[SevenNet-l3i5 (machine-learned potential)] LiAgCu [Imm2]: Hill-averaged shear modulus GH = 21.13 GPa, Young's modulus (Voigt–Reuss–Hill average) = 57.94 GPa, isotropic Poisson ratio (VRH) = 0.371, polycrystalline longitudinal elastic wave velocity vl = 3.913 km s⁻¹, polycrystalline shear wave velocity = 1.774 km s⁻¹, ΘD (elastic) = 243.1 K